DFT results

crystal & space group & case & method & longest Ti bond length in the first coordination shell [Å] & out-of-plane strain ε$_⊥$ for the (001) orientation [%] \\
\hline
TiSn$_3$SSe$_7$ & Pm & -2.4% biaxial strain parallel to (001) & r2SCAN+D3(BJ) & 2.637 & 2.319 \\